[r2SCAN with HSE06 band edges] Al₂Mg₃Si₃O₁₂ (#230), B(Si) center (remark: further charges may be stable): acceptor level (0/1−) above E_v = 1.74 eV, acceptor level (0/1−) below E_c = 5.31 eV